According to r2SCAN+rVV10, ScHf2Te4 (C2/m) has a Te 5p electron count per atom (filled states) of 4.4 and a centre of gravity of the occupied Te 5p states with respect to the Fermi energy of -3.74 eV.

At the SevenNet-l3i5 (machine-learned potential) level, Rb$_2$PdF$_3$Cl (Amm2) (under +4.5% shear between [001] and [010]) (remark: without LO-TO splitting) shows a maximum zone-center phonon frequency (no LO-TO splitting) of 463 1/cm.

According to r2SCAN+U, Ba2FePtO6 (Fm-3m) has an unscreened Drude plasma energy of 1.91 eV, a lowest bulk plasmon energy of 0.80 eV, a width of the transparency window above the plasmon of 0.46 eV, a solar absorptivity of the opaque material of 76 %, a daylight transmission at 10 nm thickness of 62 % and a mean interband ε″ (800–2500 nm) of 0.99.

At the r2SCAN meta-GGA level, Li$_6$NBr$_2$Cl (I4/m) shows a mean Bader atomic volume of lithium of 3.8 Å³, a mean Bader atomic volume of nitrogen of 28.1 Å³, a mean Bader atomic volume of bromine of 40.8 Å³ and a mean Bader atomic volume of chlorine of 33.4 Å³.